AlInN₂(010) [wurtzite (10-10)] deposited on SrN₂O₆(111) | r2SCAN+rVV10 with HSE06 band edges | valence offset (film less substrate): 4.01 eV | conduction offset (film less substrate): 0.75 eV
Te(101̄0) deposited on CdSnAs₂(110) | r2SCAN+rVV10 with HSE06 band edges | valence offset (film less substrate): 0.11 eV | conduction offset (film less substrate): 0.33 eV
Rh₂S₃(010) deposited on As₂Se₃(010) | r2SCAN+rVV10 with HSE06 band edges | valence offset (film less substrate): 0.07 eV | conduction offset (film less substrate): -0.75 eV
InTaO₄(010) deposited on HfO₂(010) (Pbca) | r2SCAN+rVV10 with HSE06 band edges | valence offset (film less substrate): -0.276 eV | conduction offset (film less substrate): -0.926 eV
PbSe(100) deposited on KCl(100) | r2SCAN+rVV10 with HSE06 band edges | valence offset (film less substrate): 3.38 eV | conduction offset (film less substrate): -2.90 eV
ScAlN₂(100) [wurtzite (11-20)] deposited on Cu₂ZnSiS₄(110) | r2SCAN+rVV10 with HSE06 band edges | valence offset (film less substrate): -0.14 eV | conduction offset (film less substrate): 1.37 eV
Sm₂O₂Te(103) deposited on InGaSb₂(112) [zincblende (110)] | r2SCAN+rVV10 with HSE06 band edges (remark: 4f levels left out) | valence offset (film less substrate): -1.21 eV | conduction offset (film less substrate): 0.70 eV
InGaP₂(100) [zincblende (110)] deposited on Sc₂Te₃(001) | r2SCAN+rVV10 with HSE06 band edges | valence offset (film less substrate): -0.80 eV | conduction offset (film less substrate): 0.65 eV